DFT results

AuSbTe₂ [Amm2] was studied in LDA, where its cell volume V equals 210.2 Å³ and its number of atoms in the cell equals 8.
Within vdW-DF2, CaPtGa [P6₃/mmc] is found to have a cell volume V (Z = 2) of 138.8 Å³.
Within HSE06, Ba2MgIn2As4 [C222] is found to have a cell volume V (18 atoms) of 507.8 Å³.
Within PBE+SOC, diamond-cubic germanium [Fd3̄m] is found to have a cell volume V (8 atoms) of 197.4 Å³ and a volume per atom of 24.67 Å³.